Calculated properties

formula & symmetry & system & functional & result \\
\hline
Ag (100) (Fm$\bar{3}$m) on Ti$_3$AlN (100) (Pm$\bar{3}$m) & - & - & r2SCAN+rVV10 & work of separation 2.93 J/m²; shortest distance across 2.82 Å; contact potential 0.24 eV \\
(100)-oriented Ba$_3$CaZn$_2$ surface & P4mm & BaCaZn-terminated, with Ba$_2$Zn beneath and, on the other side, Ba$_2$Zn-terminated, with BaCaZn beneath & r²SCAN & mean surface energy 0.55 J/m²; mean tensile surface stress averaged over directions 0.1 N/m \\